DFT-PBEsol run on Cs2RbTlF4 (P2/m) finished: unit cell volume = 191.0 Å³, number of atoms in the cell = 8
r2SCAN+U run on FeCu5O8 (F-43m, cubic) finished: unit cell volume (56 atoms) = 564.5 Å³
DFT (LDA) run on scandium aluminate (R-3, rhombohedral) finished: unit cell volume (hexagonal axes, 30 atoms) = 293.5 Å³
DFT (r2SCAN) run on Ba2CoAuN (P4/mmm) finished: unit cell volume = 116.9 Å³, number of formula units Z = 1